We ran DFT-r2SCAN on FeOsIn6 in Pmn21, #31 and found that its volume of the conventional unit cell is 349.5 Å³, its number of formula units Z is 2 and its volume per atom is 21.85 Å³.

When Rh2CoCu3Ni2 in Fmm2, #42 is calculated with PET-OMat-S (machine-learned potential), the volume of the conventional unit cell (Z = 4) is 388.8 Å³.

We ran SevenNet-l3i5 (machine-learned potential) on AuGeAs in C2 and found that its volume of the conventional unit cell (12 atoms) is 272.9 Å³ and its volume per atom is 22.74 Å³.

We ran r²SCAN+U on spinel Cu2GeO4 and found that its volume of the conventional unit cell is 297.9 Å³ and its number of formula units Z is 4.

We ran DFT-r2SCAN on Mg2AuIn in P4/mmm, #123 and found that its volume of the conventional unit cell (Z = 1) is 78.41 Å³.

When LuNbS3O in C2, #5 is calculated with DFT-PBEsol, the volume of the conventional unit cell (Z = 4) is 462.8 Å³.

We ran r²SCAN+rVV10 on MgGa2Te4 in P-42m and found that its volume of the conventional unit cell is 222.7 Å³, its number of atoms in the cell is 7 and its volume per atom is 31.81 Å³.

When Li2TeO4 in P4122, #91 is calculated with DFT-r2SCAN, the volume of the conventional unit cell is 302.7 Å³ and the number of formula units Z is 4.

When Cd3Al3Bi3SeS2 in Cm, #8 is calculated with DFT-PBEsol, the volume of the conventional unit cell is 689.3 Å³ and the number of atoms in the cell is 24.

When Ta5W2Mo2B2 in Cmmm, #65 is calculated with DFT-r2SCAN, the volume of the conventional unit cell is 322.7 Å³ and the number of atoms in the cell is 22.

We ran LDA+U on elpasolite Cs2NaInF6 and found that its volume of the conventional unit cell (40 atoms) is 647.7 Å³ and its volume per atom is 16.19 Å³.

When Y5Ru4Te5 in P4/n is calculated with r²SCAN+rVV10, the volume of the conventional unit cell (28 atoms) is 642.0 Å³.